Calculated properties

| formula | symmetry | functional | remark | magnetic moment [μB per formula unit] |
|---|---|---|---|---|
| ZrVSe3Te | P3m1 | SCAN | another spin order may be lower | 1.13 |